- Mn15Co4Ga [P4/mmm]: r²SCAN elastic constant (C11) 205 GPa, elastic constant (C12) 10.7 GPa, elastic constant (C13) 90.3 GPa, elastic constant (C33) 117 GPa, elastic constant (C44) 111 GPa, elastic constant (C66) 50.4 GPa
- C₁₈H₁₅Cl₆NO₅ [P1]: r²SCAN+rVV10 elastic constant (C44) 4.2 GPa, elastic constant (C55) 11.5 GPa, elastic constant (C66) 8.1 GPa, elastic constant (C14) -0.8 GPa, elastic constant (C15) 1.0 GPa, elastic constant (C16) 2.5 GPa
- YAl5 [P6322]: r²SCAN elastic constant (C11) 126 GPa, elastic constant (C12) 64.2 GPa, elastic constant (C13) 51.9 GPa, elastic constant (C33) 167 GPa, elastic constant (C44) 52.3 GPa
- Hf₄S [P2/c]: r²SCAN elastic constant (C44) 65.0 GPa, elastic constant (C55) 77.0 GPa, elastic constant (C66) 70.2 GPa, elastic constant (C15) -1.4 GPa, elastic constant (C25) 29.4 GPa, elastic constant (C35) -24.5 GPa
- WFe₂P₁₂ [Pbcn]: r²SCAN elastic constant (C11) 361 GPa, elastic constant (C12) 68.8 GPa, elastic constant (C13) 63.1 GPa, elastic constant (C22) 331 GPa, elastic constant (C23) 63.8 GPa, elastic constant (C33) 358 GPa
- LaRhS3 [Pnma]: r²SCAN elastic constant (C11) 126 GPa, elastic constant (C12) 65.3 GPa, elastic constant (C13) 85.5 GPa, elastic constant (C22) 214 GPa, elastic constant (C23) 61.5 GPa, elastic constant (C33) 140 GPa
- NaCo(SO₄)F·2H₂O [P2₁/m]: r²SCAN+U elastic constant (C44) 20.4 GPa, elastic constant (C55) 23.4 GPa, elastic constant (C66) 21.2 GPa, elastic constant (C15) -12.5 GPa, elastic constant (C25) -10.0 GPa, elastic constant (C35) -8.9 GPa
- Ti₃Co₅ [Cmmm]: r²SCAN elastic constant (C44) 70.6 GPa, elastic constant (C55) 92.1 GPa, elastic constant (C66) 94.3 GPa
- CaZn₂Bi₂ [P3̄m1]: r²SCAN+rVV10 elastic constant (C11) 82.2 GPa, elastic constant (C12) 32.6 GPa, elastic constant (C13) 25.7 GPa, elastic constant (C33) 73.6 GPa, elastic constant (C44) 0.4 GPa, elastic constant (C14) -2.0 GPa
- CaY₂Ni₄Ga₂ [C2/m]: r²SCAN elastic constant (C46) 13.4 GPa
- CdZn3Se4 [P-43m]: r²SCAN elastic constant (C11) 81.7 GPa, elastic constant (C12) 51.0 GPa, elastic constant (C44) 34.1 GPa